DFT results

Task: estimate the r2SCAN+rVV10, averaged at 300 K result for Ca3H4Br2 (I4/mmm).
Answer: average hole effective mass 1.90 m₀

Task: estimate the a calculation of effective masses (r2SCAN on HSE06+D3's structure, without spin-orbit coupling) result for Br2 C1 Lu2 (R-3m).
Answer: average hole effective mass 1.49 m₀, electron effective mass for density of states calculations 2.19 m₀, electron effective mass along the lightest direction (r2SCAN) 0.34 m₀, electron effective mass in the heaviest direction 11.19 m₀, vertical energy gap from the conduction band edge to the next band up 3.61 eV and hole density-of-states effective mass 2.88 m₀

Task: estimate the r2SCAN, averaged at 300 K result for Ge5 Li4 O12 (C2/c).
Answer: average hole effective mass 2.87 m₀